Computed values

Ir3MgCa2 (P6_3/mmc) / r²SCAN / plasma frequency: 3.07 eV / rms Fermi velocity: 2.64 ×10⁵ m/s / resistivity times mean free path: 16.2 ×10⁻¹⁶ Ω m² / lowest plasma frequency: 1.57 eV / highest plasma frequency: 3.59 eV / resistivity times mean free path along best axis: 12.0 ×10⁻¹⁶ Ω m²
AuCuSr2 (P2_1/m) / r²SCAN / permittivity at 633 nm (ε1): -3.3 / permittivity at 633 nm (ε2): 12
ZnMnCrS4 (Imma), (101) surface, ending in Zn over 4 S / r²SCAN / work function: 6.30 eV
Al3Cu2NiTiSc2 (Amm2) / r²SCAN / interband ε2 (0.5 eV): 35 / interband ε2 (0.75 eV): 35 / interband ε2 (1 eV): 37 / interband ε2 (1.25 eV): 37 / interband ε2 (1.5 eV): 31 / interband ε2 (2 eV): 22
Cd3Hg2SeS4 (I-4m2), hole carriers / r2SCAN+SOC (remark: The undoped crystal's own electrons and holes change the coefficient by 10 μV/K or more up to 10¹⁸ per cm³ at 600 K and up to 10¹⁹ at 900 K, and the second set's often at heavier doping and lower temperature too. Those values, of which some even have their sign reversed, hang on the gap, and on giving electrons and holes the same relaxation time. r2SCAN usually makes a gap too narrow) / highest power factor over relaxation time (300 K): 11 ×10¹⁰ W/(m K² s) / highest power factor over relaxation time (600 K): 24 ×10¹⁰ W/(m K² s) / highest power factor over relaxation time (900 K): 37 ×10¹⁰ W/(m K² s)
Al3Ni4Ge (R-3m) / r²SCAN / shear modulus: 68 GPa / Young's modulus: 181 GPa
galena (PbS) (Fm-3m), negative charge carriers (e⁻) / HSE06+SOC / highest power factor over relaxation time (300 K): 4.6 ×10¹⁰ W/(m K² s) / highest power factor over relaxation time (600 K): 18 ×10¹⁰ W/(m K² s) / highest power factor over relaxation time (900 K): 40 ×10¹⁰ W/(m K² s)
Pt(001) deposited on fluorite-structured CeO2(110) / r2SCAN+rVV10 with HSE06 band edges / electron barrier: 1.07 eV